compound, space group, theory, net magnetization [μ_B/atom]
Ca2Ta2O6F, Fd-3m, DFT (r2SCAN), 0.1
monoclinic BaLaO₂, C2/m, DFT (r2SCAN), 0.0
orthorhombic BaVS₃, Cmc2₁, DFT (r2SCAN), 0.0
tetragonal Bi₂CoO₆, P4₂/mnm, r²SCAN+U, 0.0